Calculated properties

crystal  symmetry  method  absorption of a small sphere in water (400 to 700 nm) [μm²/μm³]  absorption of a small sphere in water (700 to 1350 nm) [μm²/μm³]
cubic SrLaMg2  #225  r2SCAN  32  7.0